Computed values

CoLa4N (#12) by r2SCAN+rVV10 → distance between the nearest lanthanum and nitrogen atoms 2.43 Å, distance between the nearest lanthanum and cobalt atoms 2.59 Å
Cr3O8 (C2/m) by r2SCAN+U+rVV10 → distance between the nearest chromium and oxygen atoms 1.56 Å